Calculated properties

With derived from HSE06, and from the study of a defect (r²SCAN+rVV10, against HSE06's band edges, with one trapped carrier's self-interaction removed), we obtain for Li on Mg's site in Mg2CdZn2Te5 (space group I-4m2) a distance of the dopant's acceptor level from the nearer band edge of 0.20 eV.